1. Fr2NaCeI6 (Fm-3m): r2SCAN+U formation energy -1.71 eV per atom
2. Cs1 Se8 Ti5 (C2/m, no. 12): r2SCAN formation energy -1.42 eV per atom
3. Ga4 La2 Pd3 Pt1 (P-4m2, no. 115): r2SCAN formation energy -0.92 eV per atom
4. Pb4 Sn1 Te5 (Immm, no. 71): PET-OMat-S (machine-learned potential) formation energy -0.39 eV per atom
5. As2 Se4 Sn1 (R-3m, no. 166): r2SCAN+rVV10 formation energy -0.17 eV per atom
6. stibiocolumbite (NbSbO<sub>4</sub>): revPBE+D3 formation energy -2.02 eV per atom
7. Ga2 Hg1 Se2 Te2 (P1, no. 1): rSCAN (remark: doubtful: it includes the strain energy of another functional's geometry) formation energy -0.50 eV per atom
8. Ba1 Cu1 Ge3 Sr1 (Fmmm, no. 69): r2SCAN formation energy -0.61 eV per atom
9. S4 Se2 Sn1 W2 (P3m1, no. 156): HSE06 (remark: doubtful: it includes the strain energy of another functional's geometry) formation energy -0.43 eV per atom
10. Ir2 O8 Sb3 (Cc, no. 9), no spin: r2SCAN+rVV10 formation energy -1.17 eV per atom
11. Mo1 O2 Y2 (I4/mmm, no. 139): r2SCAN (remark: not the ground state) formation energy -1.95 eV per atom
12. Ga1 Ir3 Y3 (Cmcm, no. 63): r2SCAN formation energy -0.91 eV per atom
13. Ba3 Ce1 Cr2 O9 (C2, no. 5): r2SCAN+U formation energy -2.87 eV per atom
14. Na1 O4 Rb2 Sb1 (I-4, no. 82): r2SCAN formation energy -1.72 eV per atom
15. C1 Ge1 Pb8 (R3m, no. 160): PBEsol formation energy 0.68 eV per atom
16. Y2MnNi4Ge3 (P-4m2): r2SCAN formation energy -0.64 eV per atom
17. Ba2 Pa1 Pb1 S6 (P2<sub>1</sub>/c, no. 14): r2SCAN+rVV10 formation energy -1.75 eV per atom
18. Ag2 Na2 Te4 Th1 (C2/m, no. 12): r2SCAN+rVV10 formation energy -0.92 eV per atom
19. Ta7Nb12N20 (P63/mmc): r2SCAN formation energy -1.30 eV per atom
20. Eu2SiS4 (P21): r2SCAN formation energy -1.77 eV per atom
21. γ-CuTi-type ZrAg: BEEF-vdW formation energy -0.10 eV per atom
22. IrAl3 (P42/mnm): r2SCAN+D3(BJ) formation energy -0.58 eV per atom
23. Br6 Cu1 Fr2 Y1 (Fm-3m, no. 225): r2SCAN+rVV10 formation energy -1.75 eV per atom
24. ordered In<sub>0.75</sub>Al<sub>0.25</sub>Sb (R3m, no. 160): LDA (remark: doubtful: it includes the strain energy of another functional's geometry) formation energy -0.08 eV per atom